DFT results

Within r²SCAN, Ti12SnSb3 (space group Pmmm) is found to have a total spin magnetic moment with spin-orbit coupling of 10.92 μB per formula unit.

Within r2SCAN+rVV10, Ba6Bi2PTe (space group P21/c) is found to have a total spin magnetic moment with spin-orbit coupling of 0.96 μB per formula unit.

Y6CuTe2 (space group P-62m) was studied in r2SCAN+rVV10, where its total spin magnetic moment with spin-orbit coupling equals 0.50 μB per formula unit.

Within r²SCAN, Cs2SbF8 (space group C2/m) is found to have a total spin magnetic moment with spin-orbit coupling of 1.00 μB per formula unit.

Within r²SCAN, CaLa3Ir (space group P-1) is found to have a total spin magnetic moment with spin-orbit coupling of 0.47 μB per formula unit.

Within r²SCAN, Na2Pu2O7 (space group C2/m) is found to have a total spin magnetic moment with spin-orbit coupling of 3.78 μB per formula unit.

Within r2SCAN+rVV10, Zr6OsCl15 (space group Im-3m) is found to have a total spin magnetic moment with spin-orbit coupling of 0.63 μB per formula unit.

SrIrPt (space group Imma) was studied in r²SCAN, where its total spin magnetic moment with spin-orbit coupling equals 0.00 μB per formula unit.